DFT results

compound, symmetry, method, electron-phonon mass enhancement parameter λ at the r2SCAN level
monoclinic cesium thorium telluride Cs₂Th₃Te₆, "C2/m, no. 12", linear response in r²SCAN, 1.00